Computed values

SiAs2Te4 (space group R-3m); r²SCAN+rVV10; average volume of silicon atoms by Bader partitioning 17.7 Å3; average volume of arsenic atoms by Bader partitioning 20.9 Å3; average volume of tellurium atoms by Bader partitioning 32.0 Å3
Sn7GeO16 (space group Immm), Ge vacancy; r²SCAN with HSE06 band edges; photoluminescence linewidth at 300 K for recombination of a conduction-band electron with the defect in charge state +1 0.50 eV
Sc3SbTe2 (space group R-3m, rhombohedral); r²SCAN+rVV10; net spin moment 0.00 Bohr magnetons per atom
B27 FeB; DFT (PBEsol) (remark: without LO-TO splitting); highest Γ-point phonon frequency 783 cm-1
Ca2CrSbO6 (space group P21/m); r²SCAN+U; energy above the convex hull 29 meV atom⁻¹; density 5.05 g/cc; formation energy with SOC -2.606 eV per atom
CrPt7 (space group Fm-3m, cubic); r2SCAN meta-GGA; absolute local spin moment on Cr including SOC 3.37 μB; net spin magnetisation including spin-orbit coupling 4.29 μB per formula unit
Mg2FeH6 (space group Fm-3m); r2SCAN meta-GGA; conduction band edge slope dE_c/dT at 300 K with fixed lattice parameters -0.12 meV/K; fixed-lattice zero-point renormalisation of the conduction band edge -132 meV; conduction band edge shift at 300 K (fixed lattice) -150 meV
ScPt4 (space group Imma, orthorhombic); r2SCAN meta-GGA; density of states at the Fermi level with spin-orbit coupling 0.63 per eV per atom; cohesive energy with SOC 5.73 eV per atom
amorphous Sb31As13Se56; r²SCAN+rVV10 (remark: a learned potential made the glass; its conductivities tend to be high); Cahill minimum lattice thermal conductivity at 300 K 0.26 W m⁻¹ K⁻¹; high-temperature k_min from the Cahill model 0.27 W m⁻¹ K⁻¹; P-wave velocity VP 2.23 km/s; shear wave velocity 1.21 km/s
HfTa3V8 (space group P3m1); r2SCAN meta-GGA; wavelength of the dip in reflectivity 700 nm; R at the reflectance dip 61 %
Cs2Ni3S4 (space group P6_3/mmc, hexagonal), substitutional Pm on the Ni site (PmNi); r²SCAN+rVV10 with HSE06 band edges; unpaired electron count excluding 4f shells at charge +1 0.00; unpaired electron count excluding 4f shells at charge 0 1
Sc6Cu16Al7 (space group Fm-3m, cubic); r2SCAN meta-GGA; D(EF) 0.39 per eV per atom
Ti4Bi2SbAs5 (space group Pm); DFT-LDA; formation enthalpy -0.48 eV per atom
Ba2LaRuO6 (space group P-1, triclinic), at 4 GPa; PET-OMat-S (machine-learned potential) (remark: not the ground state); lowest Γ-point phonon frequency excluding acoustic modes (imaginary reported as negative) 42.59 cm-1
Mn2Au6Al (space group P4_2/mnm, tetragonal); r2SCAN meta-GGA; absolute local spin moment on Mn including SOC 4.19 μB
BeGeAs2 (space group I-42d); HSE06 hybrid DFT; lattice thermal conductivity along the most conductive direction at 300 K from the Boltzmann transport equation with HSE06 50.96 W m⁻¹ K⁻¹
NiCoSb2S2 (space group P2_1, monoclinic); r2SCAN meta-GGA; D(EF) 0.17 per eV per atom
genthelvite (Zn4Be3Si3O12S), temperature: 600 K; r2SCAN meta-GGA; phonon frequency below which 50% of the heat is carried 58 cm-1; phonon frequency below which 90% of the heat is carried 105 cm-1
face-centered cubic Ag(111) on a cubic CaF2(111) substrate; r²SCAN+rVV10 (remark: this method failed a lab check: work of separation); work of separation 0.413 J m⁻²
BaBi2O4 (space group C2/m, monoclinic), substitutional F on the O site (FO), 4i, frac. coords. 0.34 0 0.58, growth conditions minimizing the defect's E_form; r²SCAN+rVV10 with HSE06 band edges; energy of defect formation with the Fermi level at the gap centre -0.04 eV
SiGeO4 (space group P1, triclinic), +1% (100) biaxial strain, out-of-plane dimension fixed; r2SCAN meta-GGA (remark: without LO-TO splitting); highest Γ-point phonon frequency 1117 cm-1
Ta2VB6 (space group P6/mmm); r²SCAN + spin-orbit coupling; Ta orbital moment for magnetization along the a axis -0.002 μB; V orbital moment for magnetization along the a axis 0.008 μB; Ta orbital moment for magnetization along the c axis -0.002 μB
C10H16Cl5Cu3N4Se2 (space group C2/c, monoclinic); r²SCAN+rVV10; energy above the convex hull 262 meV atom⁻¹; cohesive energy per atom 4.16 eV per atom; density 2.47 g/cc
Ti4TaFe (space group C2/m, monoclinic); r2SCAN meta-GGA; D(EF) 0.89 per eV per atom
Sr2AuN (space group Cmcm, orthorhombic); r2SCAN meta-GGA; Sr a-axis RMS displacement at 298 K 0.095 Å; u_rms(Sr) along b at 298 K 0.095 Å; u_rms,∥c(Sr, 298 K) 0.101 Å; Au a-axis RMS displacement at 298 K 0.194 Å; u_rms(Au) along b at 298 K 0.113 Å; u_rms,∥c(Au, 298 K) 0.132 Å
Li3IrH4 (space group Cmcm, orthorhombic); r2SCAN meta-GGA; electron effective mass m* 0.15 m_e
LaIrO3 (space group Pnma, orthorhombic); r2SCAN meta-GGA; electronic band gap at the r2SCAN level without SOC 1.10 eV
Sc3Ni4Sn2Si2 (space group Immm); r2SCAN meta-GGA; Drude plasma frequency 2.62 eV; Fermi-surface rms average of vF 3.07 ×10⁵ m/s; ρ0λ product 24.2 ×10⁻¹⁶ Ω m²; lowest plasma frequency ωp 2.21 eV; largest intraband plasma frequency 3.25 eV; ρ0λ along the best axis 17.0 ×10⁻¹⁶ Ω m²
RbI2 (space group I4/mmm, tetragonal); r²SCAN+rVV10; energy above the convex hull 35 meV atom⁻¹; cohesive energy per atom 2.38 eV per atom; density 3.99 g/cc; formation energy with SOC -1.127 eV per atom
CsScUSe5 (space group Cmcm, orthorhombic); r²SCAN+rVV10; effective hole mass along the crystallographic c axis 12 m_e; m*h,a 40 m_e
a-ITO (In:Sn = 92:8); r²SCAN+rVV10 (remark: a learned potential made the glass); density 6.911 g/cc; Young's modulus E 117.848 GPa; mean number of nearest neighbours around a cation 5.638; mean bond distance 2.158 Å; formation energy -1.784 eV per atom
Sr3USc2P6 (space group C2/m, monoclinic); r2SCAN meta-GGA; energy above the convex hull 55 meV atom⁻¹; cohesive energy per atom 4.65 eV per atom; density 4.49 g/cc; formation energy with SOC -1.401 eV per atom